DFT results

Mg2CdTeSe2 [Cmc21] (at 300 K) was studied in r²SCAN+rVV10, where its phonon frequency below which 50% of the heat is carried for a grain size of 100 nm equals 47 1/cm and its phonon frequency below which 90% of the heat is carried for a grain size of 100 nm equals 113 1/cm.
orthorhombic Ba2MnTeSe2 [Pnma] (T = 300 K) was studied in r²SCAN+rVV10, where its phonon frequency below which 50% of the heat is carried for a grain size of 100 nm equals 43 1/cm and its phonon frequency below which 90% of the heat is carried for a grain size of 100 nm equals 88 1/cm.